Compound; Symmetry; Theory; Electron effective mass m* [mₑ]
BaAu2HfSe4; I222; LDA; 0.59